Simulation summary

[r²SCAN+rVV10 with HSE06 band edges] P-1 In4Sn3O12(001)/I4/mcm CsN3(110) heterojunction: valence offset (film less substrate) = -1.02 eV, conduction offset (film less substrate) = -3.64 eV
[r²SCAN+rVV10 with HSE06 band edges] Fm-3m YN(100)/Fdd2 Ag2O3(010) heterojunction: valence offset (film less substrate) = 0.88 eV, conduction offset (film less substrate) = 0.24 eV
[r²SCAN+rVV10 with HSE06 band edges] P2/c ScTaO4(110)/F-43m CdSe(110) heterojunction: valence offset (film less substrate) = -2.26 eV, conduction offset (film less substrate) = 2.14 eV